Calculated properties

compound & space group & case & method & result \\
\hline
zinc indium telluride (ZnIn2Te4) & I-4, tetragonal & (100) surface plane & DFT (r2SCAN) & E_surf 0.4 J/m² \\
gadolinium cobalt boride (GdCo3B2) & P6/mmm, hexagonal & - & DFT (r2SCAN) & modulus of elasticity in shear 134 GPa; Young's modulus of elasticity 330 GPa; Poisson's coefficient ν 0.23; mass density 9.06 g/cc; bulk modulus 203 GPa; A_U 0.08 \\